We ran r²SCAN on RbAu3S2 in P-3m1 and found that its unit-cell volume (6 atoms) is 169.2 Å³ and its volume per atom is 28.20 Å³.
When cubic Ir7Pt in No. 225 is calculated with r²SCAN, the unit-cell volume is 458.2 Å³ and the number of formula units Z is 4.
We ran PBEsol on rhombohedral Cs4SnTeS3 in No. 160 and found that its unit-cell volume (hexagonal axes, 27 atoms) is 1082 Å³ and its volume per atom is 40.06 Å³.
When Sc2SeS in R3m is calculated with r²SCAN, the unit-cell volume (hexagonal axes) is 228.1 Å³, the number of formula units Z is 3 and the volume per atom is 19.01 Å³.
We ran r²SCAN on tetragonal AgIn4F12 in No. 139 and found that its unit-cell volume (34 atoms) is 559.3 Å³.
When tetragonal RuPt4Pd3 in No. 139 is calculated with PBEsol, the unit-cell volume (16 atoms) is 233.5 Å³.
We ran r²SCAN+rVV10 on orthorhombic Cs2ZnPo2 in No. 72 and found that its unit-cell volume (Z = 4) is 894.2 Å³.
When IrPS3Se in C2/m is calculated with rVV10, the unit-cell volume (Z = 4) is 512.6 Å³.
When SnCO4 in P21 is calculated with PBE+D3, the unit-cell volume is 140.4 Å³ and the number of atoms in the cell is 12.
We ran PBEsol on cubic scandium bismuthide in No. 221 and found that its unit-cell volume is 49.38 Å³, its number of formula units Z is 1 and its volume per atom is 24.69 Å³.
When GeO2 in Pna21 is calculated with PBEsol (remark: doubtful: two programs disagree under PBEsol), the unit-cell volume (12 atoms) is 186.8 Å³.
When VSiO3 in R-3 is calculated with r²SCAN+U, the unit-cell volume (hexagonal axes) is 274.5 Å³ and the number of formula units Z is 6.
We ran PET-MAD-S 1.6 (machine-learned potential) on rhombohedral Hg4Se3Te in No. 166 and found that its unit-cell volume (hexagonal axes) is 600.0 Å³, its number of formula units Z is 3 and its volume per atom is 25.00 Å³.
When monoclinic BaSrPb4As4 in No. 10 is calculated with r²SCAN+rVV10, the unit-cell volume (10 atoms) is 308.0 Å³.
When tetragonal sodium bismuth sulfide in No. 141 is calculated with vdW-DF-cx, the unit-cell volume (16 atoms) is 379.0 Å³.
When tetragonal Cd3ZnGe2Si2As8 in No. 81 is calculated with r²SCAN+rVV10, the unit-cell volume (16 atoms) is 378.6 Å³.
We ran r²SCAN on tetragonal TiNi6Bi in No. 123 and found that its unit-cell volume (8 atoms) is 100.1 Å³ and its volume per atom is 12.52 Å³.
When zinc-blende aluminum antimonide is calculated with MACE-MPA-0+D3(BJ) (machine-learned potential), the unit-cell volume (8 atoms) is 231.4 Å³.
We ran PBEsol on monoclinic PbCdSn2S4 in No. 12 and found that its unit-cell volume is 373.8 Å³, its number of atoms in the cell is 16 and its volume per atom is 23.36 Å³.
When tetragonal Sr2Au4SnGe3 in No. 115 is calculated with r²SCAN, the unit-cell volume is 223.8 Å³ and the number of formula units Z is 1.
We ran PBEsol on WO3 in P21/c and found that its unit-cell volume is 217.1 Å³ and its number of formula units Z is 4.
When cubic platinum in No. 225 is calculated with r²SCAN, the unit-cell volume is 61.34 Å³ and the number of atoms in the cell is 4.
We ran r²SCAN on tetragonal Lu3Y4Pd4 in No. 139 and found that its unit-cell volume is 524.3 Å³ and its number of formula units Z is 2.
We ran PBEsol on rhombohedral Ti3TaCo4 in No. 166 and found that its unit-cell volume (hexagonal axes) is 309.0 Å³ and its number of atoms in the cell is 24.